Calculated properties

[r2SCAN+rVV10] K3SiNO3F6 (P63/mmc, No. 194): net magnetic moment = 0.00 μB per atom
[r2SCAN+U+rVV10] Rb2CoI5 (I4mm): net magnetic moment = 0.25 μB per atom
[rev-vdW-DF2] hafnium phosphide HfP2 (P6/mmm, No. 191) (remark: without LO-TO splitting): highest zone-center phonon frequency = 254 cm⁻¹
[Boltzmann equation in PET-MAD, on a structure that the potential relaxed and DFT didn't] calcium rhodium oxide CaRh2O4 (Fd-3m, No. 227), temperature: 300: share of the lattice thermal conductivity that is tunnelling between modes at 300 K by the Boltzmann equation in a learned potential = 4.66 %, share of the heat-carrying phonons' scattering that is by four-phonon collisions at 300 K by the Boltzmann equation in a learned potential = 2.7 %, free path beyond which half of the heat is carried at 300 K by the Boltzmann equation in a learned potential = 62.5 nm, lattice thermal conductivity along a at 300 K by the Boltzmann equation in a learned potential = 17.95 W/(m K), lattice thermal conductivity along b at 300 K by the Boltzmann equation in a learned potential = 17.95 W/(m K), lattice thermal conductivity along c at 300 K by the Boltzmann equation in a learned potential = 17.95 W/(m K)
[r2SCAN with HSE06 band edges] beta-Si3N4, B in an interstitial position (remark: further charges may be stable): unpaired electrons (charge -3) = 0.00
[r²SCAN] LiP3H2 (Cc, No. 9): formation energy = -0.22 eV per atom
[r2SCAN with HSE06 band edges] NbPt2 on GaP(001) (remark: this method failed its lab check): electron barrier = 1.16 eV, hole barrier = 1.07 eV
[HSE06] gallium arsenide GaAs, Si–N complex (Si(As)–N(As)): net spin moment (charge -1) = 0 μB
[r2SCAN with HSE06 band edges] NdPS (Pnma, No. 62), Cl-on-S substitution, Wyckoff position 4c at (0.48, 0.25, 0.69), growth conditions giving the defect its lowest formation energy: formation energy with Fermi level in mid gap = -0.34 eV
[r2SCAN + SOC] potassium scandium fluoride KSc2F7 (Cmmm, No. 65), mobile electrons: Seebeck coefficient at 300 K (doping 1e+18 per cm³) = -650 μV/K, Seebeck coefficient at 300 K (doping 1e+19 per cm³) = -452 μV/K, Seebeck coefficient at 300 K (doping 1e+20 per cm³) = -258 μV/K, Seebeck coefficient at 300 K (doping 1e+21 per cm³) = -95 μV/K
[r²SCAN] intermetallic Cd2PtSn (Cmc21, No. 36): lattice constant a = 3.997 Å, lattice constant b = 9.811 Å, lattice constant c = 8.580 Å, density = 10.63 g/cm³, mean distance to the nearest neighbour = 2.776 Å, shortest distance from Cd to its first shell of neighbours = 2.815 Å
[r2SCAN+U+rVV10] silver manganese chloride Ag3Mn2Cl8 (C2/m, No. 12): calculated band gap = 0.00 eV